Calculated properties

Q: What does DFT (r2SCAN) give for trigonal Ru3 Sc1 Sn2 [No. 164]?
A: The cell volume (Z = 2) is 195.0 Å³.

Task: estimate the BEEF-vdW result for Th3P4-type Nd3Te4.
Answer: cell volume 884.5 Å³ and number of formula units Z 4

Task: estimate the hybrid DFT (HSE06) result for trigonal In2 Mg1 Pd3 [No. 164].
Answer: cell volume (6 atoms) 102.1 Å³

Q: What does DFT (PBEsol) give for Li5Ga2Al2 [P-3m1]?
A: The cell volume is 135.1 Å³ and the number of atoms in the cell is 9.

Q: What does r²SCAN+D3(BJ) give for trigonal As2 Br6 La6 Sb1 [No. 162]?
A: The cell volume (15 atoms) is 497.6 Å³.

Task: estimate the r²SCAN+rVV10 result for cubic spinel ZnIn2S4.
Answer: cell volume 1191 Å³, number of formula units Z 8 and volume per atom 21.26 Å³

Q: What does DFT (r2SCAN) give for orthorhombic Au1 Pd2 Sc1 [No. 59]?
A: The cell volume (8 atoms) is 131.9 Å³ and the volume per atom is 16.49 Å³.

Q: What does DFT (r2SCAN) give for rhombohedral Ga1 V8 [No. 148]?
A: The cell volume (hexagonal axes, 27 atoms) is 366.1 Å³.

Q: What does DFT (r2SCAN) give for Y2Ir3Al [R-3m]?
A: The cell volume (hexagonal axes, Z = 3) is 320.6 Å³.

Task: estimate the DFT (r2SCAN) result for cubic Ge1 La3 Na1 S3 [No. 214].
Answer: cell volume (64 atoms) 1745 Å³

Q: What does hybrid DFT (HSE06) give for Ca2ScFe3O8 [Cm]?
A: The cell volume is 307.7 Å³, the number of atoms in the cell is 28 and the volume per atom is 10.99 Å³.

Task: estimate the PET-OMAD-S (machine-learned potential) result for rhombohedral Cd1 Hg1 Te2 [No. 160].
Answer: cell volume (hexagonal axes) 413.4 Å³ and number of formula units Z 3

Q: What does r²SCAN+rVV10 give for Pb2OF2 [C2/m]?
A: The cell volume is 389.3 Å³, the number of formula units Z is 4 and the volume per atom is 19.47 Å³.

Q: What does HISS give for MgLa2Al [P4/mmm]?
A: The cell volume (Z = 1) is 118.8 Å³.

Q: What does DFT (PBEsol) give for tetragonal Al2 Co3 Ta1 [No. 123]?
A: The cell volume is 72.28 Å³ and the number of formula units Z is 1.

Q: What does MACE-MPA-0+D3(BJ) (machine-learned potential) give for orthorhombic Bi1 Ca2 O6 P1 [No. 36]?
A: The cell volume (40 atoms) is 564.3 Å³.